Simulation summary

Formula; Space group; Functional; Theoretical band gap [eV]
LaTaO2F4; I4/m, no. 87; DD-RSH-CAM with spin-orbit coupling; 6.96